Computed values

HSE predicts that CeOs2Si2 [I4/mmm] has a calculated band-gap energy of 0.00 eV. HSE predicts that Nb5MoN6 [P-6m2] has a calculated band-gap energy of 0.00 eV. HSE predicts that Gd2S3 [Pnma] has a calculated band-gap energy of 1.52 eV. In experiments on Gd2S3 (phase not stated), the band gap is 2.55 eV. GW (G0W0 from PBE) predicts that lithium carbodiimide [I4/mmm] has a calculated band-gap energy of 5.91 eV.